Compound & Symmetry & System & Functional & Result \\
\hline
LaTiF6 & Immm & - & r2SCAN+U & nearest neighbours (Ti–F) 1.97 Å; nearest neighbours (La–F) 2.32 Å \\
CaCuScTeSe2 & Cmcm & - & r2SCAN shifted to the HSE06 gap & computed onset above band gap 0.18 eV; onset of direct absorption at 10 per μm 2.35 eV; direct absorption at 589 nm 3.3 per μm; efficiency of an ideal solar cell 0.5 μm thick by direct absorption 21.4 % \\
Li$_{2}$SiO$_{3}$ & Cmc2$_{1}$ & - & DD-r2SCANH & computed band gap 9.62 eV \\
AlB2PAs2 & Imm2 & +1% uniaxial strain along [010] & PBEsol & computed smallest direct gap 1.078 eV \\
NaLi2MnO4 & Pmn21 & - & r2SCAN + SOC & spin magnetisation 0.26 T \\
GaNb(PO$_{4}$)$_{2}$(SO$_{4}$) & Cc & (010)-oriented surface & r²SCAN & surface ionization energy 8.44 eV \\
MgZn7O8 & P3m1 & - & r²SCAN & thermal pressure at 300 K (a) 1.8 MPa/K; thermal pressure at 300 K (b) 1.8 MPa/K; thermal pressure at 300 K (c) 1.6 MPa/K \\
CaAu$_{5}$Al & I$\bar{4}$m2 & - & r²SCAN & plasma frequency 4.79 eV; rms Fermi velocity 6.88 ×10⁵ m/s; resistivity times mean free path 16.8 ×10⁻¹⁶ Ω m²; lowest plasma frequency 4.66 eV; highest plasma frequency 4.86 eV; resistivity times mean free path along best axis 16.1 ×10⁻¹⁶ Ω m² \\
CaZrTi$_{2}$O$_{7}$ & C2 & - & r²SCAN & distance to the next valence band 0.20 eV \\
C$_{14}$H$_{8}$CuN$_{6}$O$_{2}$ & P$\bar{1}$ & - & r2SCAN+rVV10 & magnetisation 0.037 T \\
Ga$_{7}$AlAs$_{8}$ & F$\bar{4}$3m & native Ga interstitial (Ga$_\text{i}$), in the growth that favours it most & r2SCAN with HSE06 band edges & formation energy with Fermi level at valence band top (charge +2) 2.05 eV; formation energy with Fermi level at valence band top (charge +1) 1.87 eV; formation energy with Fermi level at valence band top (charge 0) 3.32 eV \\
BaYBr$_{5}$ & C2/c & - & HSE06 & computed band gap 4.59 eV \\